{"formula": "Ga3AlP2Sb2", "sg": "P3m1", "case": "+2% uniaxial strain along [11-20], other dimensions held", "xc": "DFT (PBEsol)", "density of electronic states g(E) within roughly 0.2 eV on either side of the Fermi level [states/eV per atom]": 0.053, "E_strain [meV per atom]": 3.230, "uniaxial normal stress (compression negative) [GPa]": 2.089}